First-principles data

At the r2SCAN level, V8Cr2Ir (C2/m) shows a bulk modulus of 231 GPa.